Computed values

| Compound | Functional | Remark | Allen-Feldman thermal conductivity (600 K) [W/(m K)] |
|---|---|---|---|
| a-Hf<sub>0.69</sub>Sc<sub>0.16</sub>Ti<sub>0.15</sub>O<sub>1.92</sub> | r2SCAN+rVV10 | a learned potential made the glass; this method failed its lab check; its conductivities tend to be low | 1.04 |
| a-In<sub>0.38</sub>Sn<sub>0.36</sub>Zn<sub>0.26</sub>O<sub>1.55</sub> | r2SCAN+rVV10 | a learned potential made the glass; this method failed its lab check; its conductivities tend to be low | 0.896 |